DFT results

We ran HSE on hetaerolite (ZnMn2O4) and found that its unit cell volume is 302.7 Å³ and its number of atoms in the cell is 28.